DFT results

Task: estimate the r²SCAN result for VRuRhPt (Pmmm).
Answer: width of the hyperbolic frequency range 0.00 eV and mean ε2 over 800–2500 nm (interband only, no Drude term) 67

Task: estimate the r2SCAN+rVV10 result for Y6Bi3Sb2Se (C2/m).
Answer: principal component of the electric field gradient at the antimony site 1.66 ×10²¹ V/m², Sb quadrupolar asymmetry parameter ηQ 0.69, unsigned quadrupole coupling constant (QCC) of Sb 21.8 MHz, position of the highest-frequency peak in the antimony NQR spectrum 6.07 MHz, principal component of the electric field gradient at the selenium site 2.67 ×10²¹ V/m² and Se quadrupolar asymmetry parameter ηQ 0.44